DFT results

formula; space group; method; result
tetragonal PtFeMn6; No. 123; r2SCAN; formation energy -0.2 eV per atom
monoclinic AgCsTe3; No. 15; Boltzmann equation in r2SCAN+rVV10; "coherence fraction κ_C/(κ_P + κ_C) at 300 K from r2SCAN BTE calculations 30.23 %; ratio of κ_L in the most conductive direction to that in the least conductive at 300 K (Boltzmann transport, r²SCAN) 1.80; smallest principal value of the lattice thermal conductivity tensor at 300 K from the Boltzmann transport equation with r²SCAN 0.24 W m-1 K-1; r2SCAN Boltzmann-equation mean phonon linewidth relative to frequency at 300 K 7.81 %; orientation-averaged phonon thermal conductivity at 300 K from r²SCAN Boltzmann transport calculations 0.33 W m-1 K-1"
tetragonal NiCo2Ta; No. 123; r2SCAN; "μ_0M_s 0.22 T; spin polarization of the density of states at the Fermi level -85 %"
monoclinic PuCu2Li2S4; No. 12; r2SCAN; net magnetic moment μ 0.4 μB/atom
CaYAuS3; Cmcm; r2SCAN; "conduction-band density-of-states effective mass 0.80 m₀; effective density of states in the conduction band at 300 K 1.8e+19 cm^-3; ΔE to next CB 0.07 eV; hole eff. mass 0.95 m₀; m_h* (DOS) 1.2 m₀; valence band effective density of states N_v at 300 K 3.1e+19 cm^-3"
monoclinic Pd3Mg9Ca; No. 12; r2SCAN; "average Bader volume of Ca 16.0 Å3; average Bader volume of Mg 10.7 Å3; average Bader volume of Pd 50.3 Å3"
tetragonal Nb7BaO9; No. 123; r2SCAN; "first moment of the normalized phonon density of states 322 1/cm; Debye temperature from the first moment of the phonon density of states 618 K; maximum phonon gap 75 1/cm; zero-point energy 59.9 meV atom⁻¹; isochoric specific heat capacity (298 K) 0.365 kJ/(kg K)"
tetragonal AlMg3Ba4; No. 123; PBEsol; lowest zone-center optical phonon frequency (negative if imaginary) 42.19 1/cm